compound	space group	functional	basal-plane hole effective mass [m_0]	c-axis hole effective mass [m_0]
Ac1 K1 Se1 Te1	R3m, #160	r²SCAN+rVV10	0.83	3.2
Be1 H6 K1 Rh1	P312, #149	r2SCAN meta-GGA	0.75	3.9